thallium magnesium trifluoride (TlMgF$_{3}$) [P6$_{3}$/mmc], (10$\bar{1}$0) surface by band alignment in G0W0 (on r2SCAN's bands) (remark: from the mean of two faces 0.5 eV apart) -> ionisation energy of the most stable surface (G₀W₀) 8.64 eV, electron affinity χ of the lowest-energy surface from G_0W_0 0.97 eV